Calculations on monoclinic F5RbU (space group P21/c) with r2SCAN+U yield a convex hull distance ΔE_hull of 0.0 meV atom⁻¹ and a density ρ of 6.06 g/cc.
With DFT (r2SCAN), we obtain for monoclinic F13Hf2K5 (space group C2/m) a convex hull distance ΔE_hull of 1 meV atom⁻¹, a cohesion energy of 5.06 eV per atom, a density ρ of 3.94 g/cc and a formation energy E_f calculated with spin–orbit coupling (SOC) of -3.642 eV per atom.
With DFT (r2SCAN), we obtain for monoclinic La5Rh2 (space group C2/c) a convex hull distance ΔE_hull of 8 meV atom⁻¹, a cohesion energy of 4.90 eV per atom and a density ρ of 7.01 g/cc.
Calculations on tetragonal Bi2Ni4Sb2Ti3 (space group I-42m) with DFT (r2SCAN) yield a convex hull distance ΔE_hull of 0.0 meV atom⁻¹, a cohesion energy of 4.33 eV per atom, a density ρ of 8.29 g/cc and a formation energy E_f calculated with spin–orbit coupling (SOC) of -0.456 eV per atom.
With r2SCAN+rVV10, we obtain for rhombohedral C21H30AuF6Sb (space group R3) a convex hull distance ΔE_hull of 124 meV atom⁻¹, a cohesion energy of 4.50 eV per atom, a density ρ of 2.35 g/cc and a formation energy E_f calculated with spin–orbit coupling (SOC) of -0.363 eV per atom.
Calculations on monoclinic Cr5FrS8 (space group C2/m) with DFT (r2SCAN) yield a convex hull distance ΔE_hull of 0.0 meV atom⁻¹, a density ρ of 4.50 g/cc and a formation energy E_f calculated with spin–orbit coupling (SOC) of -1.137 eV per atom.
With r2SCAN+rVV10, we obtain for monoclinic C8H12CdN6O4S2 (space group P21/c) a convex hull distance ΔE_hull of 216 meV atom⁻¹, a cohesion energy of 4.48 eV per atom and a density ρ of 1.88 g/cc.
Calculations on monoclinic LiNaS3Ti (space group P21/m) with DFT (r2SCAN) yield a convex hull distance ΔE_hull of 17 meV atom⁻¹, a cohesion energy of 4.21 eV per atom and a density ρ of 2.62 g/cc.
Calculations on monoclinic As2Ba4ClI (space group P2/m) with r2SCAN+rVV10 yield a convex hull distance ΔE_hull of 20 meV atom⁻¹, a cohesion energy of 4.10 eV per atom, a density ρ of 4.60 g/cc and a formation energy E_f calculated with spin–orbit coupling (SOC) of -1.872 eV per atom.
With r2SCAN+rVV10, we obtain for Bi2Sn2Te2S3 (space group P-3m1) a convex hull distance ΔE_hull of 45 meV atom⁻¹, a cohesion energy of 3.29 eV per atom, a density ρ of 6.53 g/cc and a formation energy E_f calculated with spin–orbit coupling (SOC) of -0.323 eV per atom.
Calculations on triclinic C4H8Cl2N8Zn (space group P-1) with r2SCAN+rVV10 yield a convex hull distance ΔE_hull of 101 meV atom⁻¹, a cohesion energy of 4.33 eV per atom and a density ρ of 1.90 g/cc.
Calculations on K3Cu3Ta2Se8 (space group C2/c) with r2SCAN+rVV10 yield a convex hull distance ΔE_hull of 0.0 meV atom⁻¹, a cohesion energy of 4.30 eV per atom, a density ρ of 5.02 g/cc and a formation energy E_f calculated with spin–orbit coupling (SOC) of -0.960 eV per atom.
With r2SCAN+U, we obtain for tetragonal CoMg30NiO32 (space group P4/mmm) a convex hull distance ΔE_hull of 1 meV atom⁻¹ and a density ρ of 3.79 g/cc.
With r2SCAN+rVV10, we obtain for monoclinic Al2Ba3S6 (space group C2/c) a convex hull distance ΔE_hull of 3 meV atom⁻¹, a cohesion energy of 4.99 eV per atom and a density ρ of 3.72 g/cc.
Calculations on triclinic C10H15N3OS (space group P-1) with r2SCAN+rVV10 yield a convex hull distance ΔE_hull of 161 meV atom⁻¹, a cohesion energy of 4.57 eV per atom and a density ρ of 1.37 g/cc.
With r2SCAN+rVV10, we obtain for triclinic C14H13O5P (space group P-1) a convex hull distance ΔE_hull of 148 meV atom⁻¹, a cohesion energy of 5.16 eV per atom and a density ρ of 1.54 g/cc.